DFT results

## BiInSbO6 [P42nm]
DFT-r2SCAN results
worst-axis resistivity scaling figure of merit ρ0 × λ: 137 ×10⁻¹⁶ Ω m²

## orthorhombic CaLaAu10 [No. 47]
DFT-r2SCAN results
minimum Au–Au interatomic distance: 2.76 Å
minimum calcium–gold bond distance d_min: 3.16 Å
minimum lanthanum–gold bond distance d_min: 3.24 Å

## orthorhombic ZrRuIrZn [No. 47]
DFT-r2SCAN results
remark: metallic, and in good metals electrons carry most of the heat
Pugh ratio (K/G): 2.76
longitudinal wave speed cL: 5.02 km/s
transverse sound velocity: 2.48 km/s
average elastic wave velocity vm: 2.78 km/s
θD: 334 K
κph,min: 0.90 W/mK

## tetragonal CaCoSi3 [No. 107]
DFT-r2SCAN results
worst-axis resistivity scaling figure of merit ρ0 × λ: 18.4 ×10⁻¹⁶ Ω m²

## orthorhombic Ca2Pt5AuAl4 [No. 65], +1.5% uniaxial strain along [001]
HSE12 results
calculated band gap Eg: 0.00 eV

## rhombohedral NaLaPo2 [No. 166]
r2SCAN shifted to the HSE06 gap+SOC results
calculated offset of the absorption onset above the band gap: 0.93 eV
direct absorption onset at α = 10 μm⁻¹: 2.08 eV
direct optical absorption coefficient α at λ = 589 nm: 12 per μm
η_max of an ideal 0.5 μm thick solar cell (direct transitions only): 10.0 %

## orthorhombic RbCuPdF5 [No. 62]
r2SCAN+U results
number of 2p electrons per fluorine atom in filled states: 5.7
F 2p-band center vs. VBM (occupied states): -4.70 eV

## rhombohedral ordered CoAsSe0.25S0.75 [No. 146]
PBE0-1/3 results
elastic modulus C44: 136.0 GPa
highest Γ-point phonon frequency of the simulation cell: 420.6 cm⁻¹
VRH Poisson's ratio: 0.151
aggregate compressional wave velocity VP: 6.697 km/s
polycrystalline shear wave velocity: 4.294 km/s
Debye temperature ΘD from the average sound velocity: 575.1 K